Computed values

We ran HISS on TaNb2MoP4 (P3m1) and found that its conventional cell volume is 120.8 Å³ and its number of atoms in the cell is 8.

When YCo2Si2 (I4/mmm, tetragonal) is calculated with PBEsol, the conventional cell volume is 142.0 Å³ and the number of formula units Z is 2.

When RbSeO2F (Cc, monoclinic) is calculated with r2SCAN, the conventional cell volume is 363.6 Å³, the number of atoms in the cell is 20 and the volume per atom is 18.18 Å³.

When ordered In1.25Ga0.75O3 (P1, triclinic) is calculated with PBE, the conventional cell volume is 231.7 Å³, the number of atoms in the cell is 20 and the volume per atom is 11.59 Å³.

We ran r2SCAN on Ta7Mo (I4/mmm, tetragonal) and found that its conventional cell volume is 283.8 Å³ and its number of formula units Z is 2.

We ran AM05 on Mg6IrAg2 (P-3m1) and found that its conventional cell volume (Z = 1) is 163.1 Å³.

When Si4SnGe3 (Pm-3m, cubic) is calculated with PET-OMAD-S (machine-learned potential), the conventional cell volume is 148.2 Å³ and the number of formula units Z is 1.

We ran PBEsol on InAt (Fm-3m) and found that its conventional cell volume (8 atoms) is 327.0 Å³ and its volume per atom is 40.88 Å³.

When Hf2NiCu3AlGa (P3m1, trigonal) is calculated with CHGNet 0.3.0 (machine-learned potential), the conventional cell volume (Z = 2) is 241.4 Å³.

We ran r²SCAN+U+rVV10 on RbMnTi2O6 (C2/m) and found that its conventional cell volume is 546.4 Å³ and its number of atoms in the cell is 40.

When TlBiS2 (R-3m) is calculated with optB88-vdW, the conventional cell volume (hexagonal axes, Z = 3) is 336.4 Å³ and the volume per atom is 28.03 Å³.

When BaPbTi2O6 (Amm2, orthorhombic) is calculated with SCAN, the conventional cell volume (20 atoms) is 252.6 Å³ and the volume per atom is 12.63 Å³.

We ran r2SCAN on YNi2Ge2 (I4/mmm, tetragonal) and found that its conventional cell volume is 159.0 Å³, its number of formula units Z is 2 and its volume per atom is 15.90 Å³.

We ran r²SCAN+rVV10 on Re2Mo2SeTe7 (Pm, monoclinic) and found that its conventional cell volume is 302.5 Å³ and its number of formula units Z is 1.

We ran r²SCAN+rVV10 on chalcopyrite Ga2SbAs and found that its conventional cell volume is 405.1 Å³, its number of formula units Z is 4 and its volume per atom is 25.32 Å³.

When Mn2Fe2Co (Cm, monoclinic) is calculated with MACE-MPA-0 (machine-learned potential), the conventional cell volume (Z = 2) is 107.4 Å³.

We ran r2SCAN on YPd3Sn2 (P6_3/mmc, hexagonal) and found that its conventional cell volume (Z = 2) is 231.7 Å³.

When VCr3B2 (Fmm2, orthorhombic) is calculated with PBEsol, the conventional cell volume is 225.6 Å³, the number of formula units Z is 4 and the volume per atom is 9.399 Å³.

When HfNb2CN2 (P-3m1) is calculated with MACE-MPA-0 (machine-learned potential), the conventional cell volume (Z = 1) is 68.21 Å³ and the volume per atom is 11.37 Å³.

We ran r2SCAN on LaYSc2Cu4O8 (C2/m) and found that its conventional cell volume (Z = 2) is 473.6 Å³.

We ran r²SCANh on Sr23ThPoTe7O48 (P-1, triclinic) and found that its conventional cell volume is 1200 Å³ and its number of atoms in the cell is 80.

When NaVSi2O6 pyroxene is calculated with rev-vdW-DF2, the conventional cell volume is 430.0 Å³, the number of atoms in the cell is 40 and the volume per atom is 10.75 Å³.

We ran rVV10 on Sc2PTe2 (R-3m, rhombohedral) and found that its conventional cell volume (hexagonal axes) is 387.3 Å³ and its number of formula units Z is 3.

We ran HSE06+D3 on Bi(SO4)F3 (P212121) and found that its conventional cell volume is 519.8 Å³, its number of formula units Z is 4 and its volume per atom is 14.44 Å³.